First-principles data

| Formula | Space group | Functional | Remark | Result |
|---|---|---|---|---|
| BaBiHMg | P3m1 | DFT-PBEsol | - | volume of the conventional unit cell (Z = 1) 102.0 Å³ |
| AgO6SbSr2 | I4/m | DFT-HSE06 | - | unit cell volume (20 atoms) 267.2 Å³ |
| As2ClFMg2O8Pb2 | C2 | DFT-PBEsol | - | volume of the unit cell (Z = 2) 462.7 Å³ |
| thorium chloride | I4_1/a | DFT-r2SCAN | - | cell volume 546.4 Å³; number of formula units Z 4 |
| In2Al5P6As | R3m | DFT-HSE06 | - | cell volume V (hexagonal axes, 42 atoms) 932.6 Å³ |
| N6NbTa4V | P3 | DFT (LDA) | - | unit cell volume 128.7 Å³; number of atoms in the cell 12 |
| F6FrNaPb | P312 | DFT-r2SCAN | - | unit cell volume 198.6 Å³; number of atoms in the cell 9; volume per atom 22.07 Å³ |
| BCuPt2 | Pnma | DFT-r2SCAN | - | volume of the unit cell (16 atoms) 199.7 Å³ |
| RhV | Pmma | DFT-PBEsol | - | volume of the conventional unit cell (12 atoms) 158.2 Å³ |
| ordered Mg0.5Zn0.5O | P3m1 | MACE-MPA-0 (machine-learned potential) | - | unit-cell volume (12 atoms) 147.3 Å³ |
| In5GaSb5As | P3m1 | DFT-PBEsol | - | unit cell volume 390.8 Å³; number of formula units Z 1 |
| CdO4Sn2Zn | P4mm | rev-vdW-DF2 | - | volume of the unit cell (8 atoms) 136.7 Å³ |
| ErOSn | P4/nmm | DFT-PBEsol | - | volume of the unit cell (6 atoms) 119.0 Å³ |
| Ba2CuO6Te | C2/m | r2SCAN0 | - | volume of the conventional unit cell 556.4 Å³; number of atoms in the cell 40; volume per atom 13.91 Å³ |
| tellurium disulfide | C2 | PET-MAD-S 1.6+D3(BJ) (machine-learned potential) | doubtful: it relaxed to a cell whose proportions differ from the given one's by over 8% | unit-cell volume (Z = 2) 155.3 Å³; volume per atom 25.89 Å³ |
| fcc copper | - | optB86b-vdW | - | cell volume 46.71 Å³; number of atoms in the cell 4; volume per atom 11.68 Å³ |